Simulation summary

Task: estimate the PBEsol result for trigonal MoWCGe (space group P3m1).
Answer: lowest optical phonon frequency at Γ (imaginary shown as negative) 157.1 cm^-1, ρ_ab (phonon-limited, 300 K) 29.82 μΩ·cm, phonon-induced electrical resistivity in the c direction at 300 K 13.53 μΩ·cm, electron-phonon coupling parameter 0.337 and electron MFP at 300 K 7.412 nm